First-principles data

C₁₂H₂₀Ca₂CuN₆O₂₂ (space group P1̄)
functional: r2SCAN+U+rVV10
electron occupation of the 3d subshell per copper atom: 9.2
occupied Cu 3d band center relative to the valence band maximum: -3.20 eV
electron occupation of the 2p subshell per carbon atom: 2.3
occupied C 2p band center relative to the valence band maximum: -5.63 eV
electron occupation of the 2p subshell per oxygen atom: 4.8
occupied O 2p band center relative to the valence band maximum: -3.36 eV

TlMn3O8 (space group C2/m)
functional: r2SCAN+U
net spin moment with SOC: 6.00 μB per formula unit

NaDy(SO₄)₂·H₂O (space group P3₁21)
functional: r2SCAN
magnitude of the H quadrupole coupling constant: 0.290 MHz
highest H NQR frequency: 0.226 MHz
S-site V_zz: -0.43 ×10²¹ V/m²
η_Q(S): 0.80
magnitude of the S quadrupole coupling constant: 0.724 MHz
highest S NQR frequency: 0.399 MHz

Zr₈C₂O (space group C2/m), (001) surface plane
functional: r2SCAN
surface formation energy: 1.69 J m-2